formula & symmetry & system & theory & remark & result \\
\hline
P2O5 & Fdd2 & Cl_O center, on the 16b lattice site at 0.08, 0.31, 0.02 & r2SCAN with HSE06 band edges & further charges may be stable & spectral width of the emission at T = 300 K (h⁺ capture, initial q = -1) 0.85 eV \\
NbWO5 & Amm2 & - & DFT (PBEsol) & - & formation energy from the elements -2.4 eV/atom \\
LiPSeS2 & C2/m & - & HSE06 hybrid DFT & - & computed VBM–CBM gap 2.4 eV \\
LiGaBr4 & P21/c & - & r2SCAN+rVV10 & - & mean atoms-in-molecules (AIM) basin volume for Li 4.0 Å³; mean atoms-in-molecules (AIM) basin volume for Ga 12.6 Å³; mean atoms-in-molecules (AIM) basin volume for Br 37.7 Å³ \\
Ti4Sb2AsP & P-3m1 & - & r2SCAN meta-GGA & metallic, and in good metals electrons carry most of the heat & ratio of bulk modulus to shear modulus 1.64; longitudinal sound velocity 5.91 km s⁻¹; transverse acoustic velocity 3.43 km s⁻¹; Debye velocity 3.81 km s⁻¹; characteristic Debye temperature Θ 428 K; minimum phonon thermal conductivity 1.0 W m⁻¹ K⁻¹ \\
Mn2AsTe2 & R-3m & - & r2SCAN+rVV10 & - & Bader partial charge averaged over Mn sites 0.91 e; Bader partial charge averaged over As sites -0.93 e; Bader partial charge averaged over Te sites -0.44 e \\
Mg2MnHfO6 & R3 & - & r2SCAN+U & - & highest phonon frequency ω_max 774 1/cm; ωLO,max at Γ 759 1/cm; mean phonon frequency 390 1/cm; Debye temperature ΘD based on the mean phonon frequency ⟨ω⟩ 749 K; largest gap in the vibrational density of states (VDOS) 86 1/cm; ZPVE 72.6 meV atom⁻¹ \\
Sc4GaAlO & Cmcm & - & r2SCAN meta-GGA & - & Al NQCC (absolute value) 1.68 MHz; highest Al NQR frequency 0.503 MHz; zz component of the O electric-field-gradient tensor in its principal axis system 3.51 ×10²¹ V/m²; asymmetry parameter of the electric field gradient at O 0.01; O NQCC (absolute value) 2.17 MHz; highest O NQR frequency 0.652 MHz \\
KCuMgCl5 & C2/c & - & r2SCAN+U+rVV10 & - & energy above hull (E_hull) 67 meV atom⁻¹; mass density 2.59 g/cm^3 \\
Rb2ZnAlAs2Br & I-4m2 & - & r2SCAN meta-GGA & - & mass density 4.23 g/cm^3; signed distance to the hull of all other phases (positive above) -14 meV atom⁻¹; cohesion energy 2.95 eV/atom \\
Pb4Po3Te & Pm-3m & - & optB88-vdW & - & cell volume per atom 37 Å^3/atom \\
C24H16Cd2N14O6 & P-1 & - & r2SCAN+rVV10 & - & formation energy from the elements 0.0 eV/atom \\